EuSnTeO6 in P312 (at 600 K) was studied in r²SCAN, where its frequency at 50% cumulative lattice thermal conductivity for 100 nm grains equals 65 cm^-1 and its frequency at 90% cumulative lattice thermal conductivity for 100 nm grains equals 200 cm^-1.
Ni3 Pt1 Si4 (0 0 1) in P21/m (11.3 Å film) was studied in r²SCAN+rVV10, where its electron work function equals 4.66 eV.